Simulation summary

Zr7O8N4 (P1) by DFT-r2SCAN → elastic stiffness constant C44 94.3 GPa, elastic stiffness constant C55 105 GPa, elastic stiffness constant C66 103 GPa, elastic stiffness constant C14 -10.5 GPa, elastic stiffness constant C15 11.4 GPa, elastic stiffness constant C16 -10.3 GPa
KPrSiSe4 (No. 4) by r2SCAN+rVV10 and r2SCAN → elastic stiffness constant C46 -0.4 GPa